First-principles data

| Formula | Symmetry | Functional | Bulk modulus [GPa] |
|---|---|---|---|
| Mo$_{2}$Rh | I4/mmm | r²SCAN | 280 |
| KLi6Ti8B24 | P6/mmm | r²SCAN | 91 |
| In$_{2}$Ga$_{5}$N$_{7}$ | I$\bar{4}$m2 | PET-OMAD-S (machine-learned potential) | 163 |
| ZrSb | P2$_{1}$3 | r²SCAN | 110 |
| NaPd2Al | P4/mmm | r²SCAN | 75 |
| Zn$_{2}$Mn$_{3}$O$_{8}$ | P4$_{3}$32 | r²SCAN+U | 160 |
| Sr$_{3}$Mg$_{2}$CdZn$_{3}$Sb$_{6}$ | Cm | r²SCAN | 44 |
| ScAlGe | Cmcm | r²SCAN | 96 |
| MgMoIr$_{2}$ | P4/mmm | PBEsol | 207 |
| Y$_{13}$Mg$_{2}$ | P$\bar{1}$ | r²SCAN | 40 |
| CoAl$_{2}$Se$_{4}$ | R$\bar{3}$m | r²SCAN+rVV10 | 38 |
| Ni$_{2}$ScSbO$_{6}$ | R3 | r²SCAN+U | 191 |
| NaNbS$_{2}$ | P6$_{3}$/mmc | r²SCAN | 83 |
| Al$_{2}$Ga$_{2}$P$_{2}$AsSb | Pmm2 | PBEsol | 72 |
| tetragonal cesium zinc phosphide CsZn4P3 | #123 | r²SCAN | 44 |
| L21 Co$_{2}$VSi | - | r²SCAN | 242 |